Calculated properties

amorphous La53Ti33Si14 oxide; r2SCAN (remark: a learned potential made the glass); static k value 20.344
monoclinic W₄CuAgGa₂ (Pm), +1.5% (001) biaxial strain; r2SCAN; cell length a 4.442 angstrom; cell parameter along the b axis 3.228 angstrom; c 8.762 angstrom; density ρ 13.84 g/cm3; average nearest-neighbor distance 2.654 angstrom; distance from gallium to the closest atom in its first coordination shell 2.604 angstrom
rhombohedral CsSbCl₆ (R3̄), neutral point defect V_{Cl}, 32 atoms per supercell; rMS-RPBEl; net μ_spin per cell 1.004 Bohr magnetons; highest spin moment of any atom 0.203 Bohr magnetons
triclinic C₁₄H₁₄N₄O₄ (P1̄); r2SCAN+D3(BJ); lowest zone-center optical phonon frequency (negative if imaginary) 63.25 cm^-1
Mg2Pd3P2 (C2/m); r2SCAN; average net Bader charge per Mg atom 1.64 e; average net Bader charge per Pd atom -0.56 e; average net Bader charge per P atom -0.80 e
monoclinic Y₃IrSi₃ (C2/m); r2SCAN (remark: metallic, and in good metals electrons carry most of the heat); B/G ratio 1.46; compressional wave velocity 5.70 km/s; transverse sound velocity 3.42 km/s; average sound speed v_avg 3.78 km/s; Debye temperature (ΘD) 413 K; glass limit of κ_lat 0.94 W/m-K
CaB4S7 (Pmn21); r2SCAN; electron band mass 0.68 m_0
orthorhombic KInBr₄ (Pnna); AMSET without the carriers' screening of phonons (r2SCAN's bands fitted to HSE06's, with spin-orbit coupling); p-type carrier mobility at 600 K computed with AMSET 0.0 cm²/(V s); maximum p-type power factor at 600 K from AMSET 0.3 μW/(cm K²); Seebeck coefficient calculated with AMSET at 600 K and a hole concentration of 10¹⁹ cm⁻³ 468 μV/K; figure of merit zT at 600 K and optimal hole doping, using an assumed value of κl 0.02; AMSET-calculated p-type mobility at 600 K along the axis with the second-highest mobility 0.0 cm²/(V s); polar optical phonon scattering rate of holes in the pure crystal at 600 K 1460.7 per ps
tetragonal VCo₃Pt₁₂ (P4/mmm); r2SCAN; ωp 4.34 eV; square root of the mean-square Fermi velocity 3.39 ×10⁵ m/s; figure of merit ρ0λ 9.89 ×10⁻¹⁶ Ω m²; smallest principal plasma frequency 3.59 eV; maximum plasma energy ħω_p 4.67 eV; resistivity × MFP along the best axis 8.71 ×10⁻¹⁶ Ω m²
triclinic Sc₂Te₅O₁₃ (P1̄), at T = 300 K; r2SCAN+rVV10; phonon frequency at 50% of cumulative κ_lat (grain size 100 nm) 44 cm^-1; phonon frequency at 90% of cumulative κ_lat (grain size 100 nm) 182 cm^-1
monoclinic Co(SCN)₂ (C2/m); r2SCAN+rVV10; magnitude of CQ(S) 34.7 MHz; position of the highest-frequency peak in the sulfur NQR spectrum 17.4 MHz
Sr7Os4O19 (C2/m); r2SCAN; highest spin moment in any atom-centred sphere 0.91 Bohr magnetons
trigonal Li₂Pt(IO₃)₆ (P3), point defect Ptᵢ; r2SCAN with HSE06 band edges (remark: further charges may be stable); number of unpaired electrons in the +4 charge state 0.00; number of unpaired electrons in the +2 charge state 0.00; number of unpaired electrons in the +1 charge state 1; number of unpaired electrons in the 0 charge state 0.00
orthorhombic WMnB (Pnma); r2SCAN; elastic tensor component C44 243 GPa; elastic tensor component C55 181 GPa; elastic tensor component C66 271 GPa
orthorhombic SrSi₆N₈ (Imm2); r2SCAN; switching energy barrier ΔE (upper limit) 383 meV atom⁻¹; upper limit of the intrinsic coercive field 75.2 MV/cm; excess energy of the non-polar reference phase over the polar crystal 383 meV atom⁻¹
monoclinic YCuSnSe₂S (Cc); PBEsol (remark: doubtful); average ε∞ 11.84; static refractive index n(0) averaged over directions 3.440
monoclinic Ca₃Ag₄Ga₂ (C2/m); r2SCAN; electric field gradient Vzz at Ga 8.11 ×10²¹ V/m²; EFG asymmetry parameter η at the Ga site 0.36; magnitude of CQ(Ga) 33.5 MHz; position of the highest-frequency peak in the gallium NQR spectrum 17.1 MHz
orthorhombic CaSc₂Te₄ (Cmcm); r2SCAN + SOC; spin splitting ΔEVB 0.00 meV; VB spin-splitting coefficient α 0.00 eV Å; magnitude of the conduction-band spin splitting 0.00 meV; spin-splitting parameter α of the conduction band 0.00 eV Å
rhombohedral BaPbO₃ (R3̄); AK13; average ε∞ 4.268; static refractive index n(0) averaged over directions 2.066; signed birefringence (nε − nω) -0.177
tetragonal Ni₅SbTe₂ (I4/mmm); PBEsol+DMFT; maximum long-time d-shell magnetic moment in the paramagnetic phase 0.087 Bohr magnetons; maximum instantaneous local moment of a d shell 0.985 Bohr magnetons; mass enhancement factor 1.368
orthorhombic SrPt₂Ge (Pnma); r2SCAN; electronic density of states at the Fermi level N(EF) 0.36 per eV per atom
orthorhombic Ga₂Al₃P₄As (Imm2); GFN1-xTB (tight binding); lowest zone-center optical phonon frequency (negative if imaginary) 65.86 cm^-1
tetragonal La₂Pt₄ZnGe₃ (P4̄m2); r2SCAN; bare intraband plasma frequency ħω_p 3.94 eV; minimum Drude plasma frequency over polarization directions 2.41 eV; energy of the lowest plasmon mode 13.15 eV; Q_LSP (−ε′/ε″) at 633 nm 0.04; solar absorptance at zero transmittance 43 %; visible light transmittance of a 10 nm film 35 %
Ba2Nb5O9 (P4/mmm), dilute La solute; r2SCAN (remark: it replaces Ba); dissolution enthalpy under solute-saturated conditions 0.83 eV; volume change ΔV -3.1 Å³ per solute atom